Sr₂CaI₆ [C2/m] by r²SCAN+D3(BJ) → ΔEf -2.2 eV/atom
SnSiO₄ [Cmmm], [001]–[010] shear strain: +1.5% by r2SCAN → average nearest-neighbor distance 1.830 Å, shortest Si–X distance (X in the first shell) 1.753 Å, longest Si bond length in the first coordination shell 1.878 Å
TmRh₂Si₂ [I4/mmm] by r2SCAN → hyperbolic spectral bandwidth Δ(ħω) 0.00 eV, average interband ε₂ between 800 and 2500 nm 32
MgHg₂Te₃ [Cc] by r²SCAN+rVV10 → bulk elastic modulus 41 GPa
pseudowollastonite-type SrSiO₃, germanium-on-oxygen substitution (site 4 of 5), 1-in-18 replacement by HSE06 → computed largest Eg near the Fermi energy 2.010 eV, computed E_LUMO − E_HOMO 2.010 eV, net spin magnetic moment per cell 2 Bohr magnetons, highest spin moment of any atom 0.539 Bohr magnetons
RbLiZnO₂ [P3m1] by MACE-MPA-0 (machine-learned potential) → bulk elastic modulus 66 GPa
Hg₂CrAl₃O₈ [R-3m] by MS-B86bl (remark: doubtful: it includes the strain energy of another functional's geometry) → ΔEf -1.9 eV/atom
CrClBr2 [C2/m], sheet, 1 layer by LDA → surface EA 5.0 eV
Sr₆ZrO₈ [Fm-3m], fluorine-on-oxygen substitution, 24e site, x = 0.21, y = 0, z = 0, in the growth limit that most favours the defect by r²SCAN with HSE06 band edges (remark: further charges may be stable) → formation energy in the +1 charge state with the Fermi level at the valence band maximum -3.76 eV, formation energy in the 0 charge state with the Fermi level at the valence band maximum 1.15 eV
BaSr₃Zr₄O₁₂ [Pm] by r2SCAN → static dielectric constant 40
RbY₂InS₄ [P-6m2] by r²SCAN+SOC → valence-band spin splitting 0.00 meV, spin-orbit-induced spin splitting in the conduction band 150 meV
Y₂Cu₄GaAl₃ [P-4m2] by r2SCAN (remark: metallic, and in good metals electrons carry most of the heat) → ratio of bulk modulus to shear modulus 2.46, longitudinal sound velocity vL 5.24 km s⁻¹, transverse sound velocity 2.69 km s⁻¹, mean sound velocity vm 3.02 km s⁻¹, Debye temperature TD 349 K, glass limit of κ_lat 0.89 W/m·K
Tl3Pu3TiS8 [R-3m] by r²SCAN+rVV10 shifted to the HSE06 gap → refractive index n (λ → ∞) 2.86, high-frequency dielectric constant ε∞ 8.18, index of refraction at 589 nm 3.19, optical birefringence (λ → ∞) 0.384, birefringence at 589 nm 0.449, threshold energy for direct absorption of 1 per micrometer 1.38 eV
HfNi₈ [I4/mmm] by r2SCAN → ΔEf -0.2 eV/atom
Cu3C [P6322] by vdW-DF-C09 → wavenumber of the lowest-lying optical phonon at the Brillouin zone centre (negative if imaginary) 85.82 cm⁻¹
Y4AlSe2 [Cmcm] by r²SCAN+rVV10 → EFG Vzz (Al) -0.84 ×10²¹ V/m², quadrupole asymmetry parameter for aluminum 0.56, magnitude of the Al quadrupole coupling constant 2.98 MHz, highest nuclear quadrupole resonance frequency of aluminum 0.846 MHz, EFG Vzz (Se) -2.30 ×10²¹ V/m², quadrupole asymmetry parameter for selenium 0.24